First-principles data

Crystal; Symmetry; System; Theory; Result
FNdTe; No. 129; -; DFT-r2SCAN; "mean phonon frequency ⟨ω⟩ for Nd atoms 111 cm-1; mean phonon frequency ⟨ω⟩ for Te atoms 111 cm-1; mean phonon frequency ⟨ω⟩ for F atoms 223 cm-1"
CaNbO4; No. 14; -; DFT-r2SCAN; formation energy -2.87 eV atom⁻¹
P-421m BaS3 (001)/P21 HfZrO4 (001) [ferroelectric hafnia (100)] interface; -; -; r2SCAN+rVV10; "interfacial work of separation 0.769 J/m²; shortest nearest-neighbour distance across the interface 2.59 Å; dipole-induced potential shift at the interface -0.574 eV"
Cs2VF6; Cmcm; -; r2SCAN+U; "per-atom electron population of the occupied Cs(5p) states 6.0; cesium 5p band centre (filled states only, valence band top at zero) -6.67 eV; per-atom electron population of the occupied V(3d) states 2.7; vanadium 3d band centre (filled states only, valence band top at zero) -4.04 eV; per-atom electron population of the occupied F(2p) states 5.6; fluorine 2p band centre (filled states only, valence band top at zero) -3.89 eV"
SnTeZr; No. 129; -; r2SCAN+rVV10; magnetic moment per atom 0.00 μB/atom
ZrxSn1−xO2 (x = 0.75); No. 14; disordered solid solution; DFT-r2SCAN; formation energy -3.23 eV atom⁻¹
Zn8S5Se2Te; P3m1; -1.5% biaxial strain in the (0001) plane; PET-OMAD-S (machine-learned potential); volume 20.6 Å^3/atom
AlCdSbSe; No. 9; -; r2SCAN+rVV10; formation energy -0.47 eV atom⁻¹